{"compound": "C in place of Si at the interface of Er3Si5(0001) on Si(111)", "system": "1.3×10¹⁴ per cm²", "method": "HSE06", "remark": "another sort of site lies lower; a coarse k-mesh; an idealized interface; the same calculation in r2SCAN failed its lab check", "electron Schottky barrier height shift, doped minus undoped [eV]": 0.03}